Compound	Symmetry	Case	Functional	Remark	Result
C8H6O3W	P21/c	-	r2SCAN+rVV10	-	E_coh with spin-orbit coupling 5.37 eV atom⁻¹
TaWGe2Si2	C2/m	-	r²SCAN	-	bulk resistivity at room temperature 16 μΩ-cm
CsScCl3	P63/mmc	(21-30) surface, ending in half a plane of Cl over Cl (out of CsCl), Cs (out of CsCl), half a plane of Cl and 2 Sc	r2SCAN+rVV10	-	specific surface energy 0.2 J/m²
RbTlIBr	P4/mmm	-	r2SCAN+rVV10	-	E_above_hull 59 meV atom⁻¹; cohesion energy 2.82 eV atom⁻¹; density ρ 4.91 g/cm3; DFT+SOC formation energy -1.247 eV atom⁻¹
Ca3Pt7Au2	R-3m	-	r²SCAN	-	absorptive part of the interband relative permittivity at 3 eV 11; absorptive part of the interband relative permittivity at 5 eV 5.6
double perovskite Sr2FeReO6	I4/m	(100) face, a half layer of O termination above a half layer of O and Sr2FeReO2	r²SCAN	-	outward shift δz of outer O atoms with respect to mid-slab -0.24 Å
Cu3ZnV4O14	P1	-	Boltzmann equation in r2SCAN+U	-	wave-like tunneling fraction of the lattice thermal conductivity at room temperature from the Boltzmann transport equation with r2SCAN+U 43.00 %; mean phonon Γ/ω (r2SCAN+U, 300 K) 5.7 %
Cs2NiF5	P4/mmm	-	rMS-RPBEl	-	maximum spin magnetic moment on a single atom 0.773 μ_B
Li2SrPuCl8	P-1	-	r2SCAN+U	-	magnetisation μ_0M 0.14 T
Cd2HfTiO6	R3	under uniaxial strain of +1.5% in the [0001] direction	DSH	-	computed E_gap 5.3 eV
Au12Ge	Im-3	-	r²SCAN	-	DOS at the Fermi level 0.36 per eV per atom
ternary skutterudite Ge3Ir2S3	R-3	S vacancy, site 18f at 0.03 0.19 0.83, in the growth that favours it most	r2SCAN with HSE06 band edges	further charges may be stable	formation energy (charge +2, Fermi level at VBM) 2.66 eV; formation energy (charge +1, Fermi level at VBM) 2.56 eV; formation energy (charge 0, Fermi level at VBM) 2.48 eV; formation energy (charge -1, Fermi level at VBM) 3.75 eV
HfNiCuSi2	I-4m2	-	r²SCAN	-	plasma frequency along the a axis 4.4 eV; c-axis plasma frequency 4.3 eV
Sr4SbAs2	I-42d	-	r2SCAN+rVV10	-	resistivity–mean free path product along the worst axis 38.1 ×10⁻¹⁶ Ω m²
Pa2AsN2	P-3m1	-	r²SCAN	-	real part of the dielectric function at 633 nm 20; absorptive part ε_2 of the complex permittivity for 633 nm light 8.8
CsVS2	C2/c	-	r2SCAN+rVV10	-	net spin moment 0.0 μB/atom
Ti3Mo	Cmcm	-	GGA-PBEsol	-	average volume per atom 16 A^3/atom
Ti4CN3	Cmmm	-	MS0	-	heat of formation -1.6 eV atom⁻¹
RbCaAlTe3	Cmcm	-	r2SCAN+rVV10	-	electron density-of-states effective mass 0.47 m0; conduction-band effective DOS at room temperature 8.1e+18 cm^-3; energy separation between the two lowest conduction bands 0.27 eV; hole effective mass 0.71 m0; hole DOS effective mass 2.0 m0; valence band effective density of states N_v at room temperature 6.9e+19 cm^-3
TiTa3O6	R-3	-	r2SCAN+U	-	average volume per atom 13 A^3/atom
La4Ti3O12	R-3	T/K = 600	r²SCAN	-	lattice thermal conductivity 1.9 W/m-K; k_L (no isotope scattering) 1.9 W/m-K; κ_ph with boundary scattering for 100 nm grains 1.8 W/m-K; thermal diffusivity due to phonons 0.59 mm²/s; volumetric heat capacity at constant volume 3.15 MJ/(m³ K); heat-capacity-weighted phonon–phonon linewidth in per cent of frequency 7.6
Co4GaGe3	R3	-	r²SCAN	-	net spin moment 0.4 μB/atom
HfZrPd	I4mm	-	r²SCAN	-	unscreened plasma frequency 4.59 eV; rms electron group velocity at E_F 5.09 ×10⁵ m/s; product of electrical resistivity ρ and carrier mean free path λ 12.4 ×10⁻¹⁶ Ω m²; lowest plasma frequency ω_p 4.35 eV; max. plasma freq. 4.70 eV; best-axis ρλ 12.1 ×10⁻¹⁶ Ω m²
Zn5SSe2Te2	I4mm	-	r²SCAN	-	heat of formation -0.4 eV atom⁻¹